Computed values

1. C14 TaCr₂: r2SCAN+rVV10 unit-cell volume 163.0 Å³, number of formula units Z 4
2. Nb₂W₂C₃ (I4/mmm): DFT-PBE unit-cell volume (14 atoms) 169.9 Å³
3. rhombohedral Sb₂Se₃ (R3̄m): r2SCAN+D4 unit-cell volume (hexagonal axes) 408.8 Å³, number of formula units Z 3
4. Mg2SnHg2Te5 (R3m): DFT-r2SCAN unit-cell volume (hexagonal axes) 851.9 Å³, number of atoms in the cell 30
5. Zr2PTe2 (R-3m): r2SCAN+rVV10 unit-cell volume (hexagonal axes) 377.4 Å³, number of atoms in the cell 15
6. AgHf₂Sb₃ (P4̄m2): DFT-PBE unit-cell volume 138.5 Å³, number of atoms in the cell 6
7. InGaO (Pbca): DFT-r2SCAN unit-cell volume 455.3 Å³, number of formula units Z 8
8. KThCuS3 (Cmcm): DFT-PBEsol unit-cell volume (Z = 4) 582.2 Å³
9. Ti₂Nb₃Co₄CuGe₅ (I4̄m2): DFT-r2SCAN unit-cell volume 454.2 Å³, number of atoms in the cell 30
10. Nb₂₀C₁₅O₄ (P2/m): DFT-r2SCAN unit-cell volume 474.6 Å³, number of atoms in the cell 39, volume per atom 12.17 Å³
11. MgCdZn2O4 (I-42m): SevenNet-l3i5 (machine-learned potential) unit-cell volume (16 atoms) 214.1 Å³
12. Eu2RhAl4Ge2 (I4/mmm): DFT-r2SCAN unit-cell volume 363.6 Å³, number of formula units Z 2